At the PBEsol level, Zr2MoCu (space group Fm-3m) shows a conventional cell volume of 278.8 Å³ and a number of atoms in the cell of 16.

At the MACE-MPA-0 (machine-learned potential) level, AlGa3As3Sb (space group Cm) shows a conventional cell volume of 803.7 Å³ and a number of atoms in the cell of 32.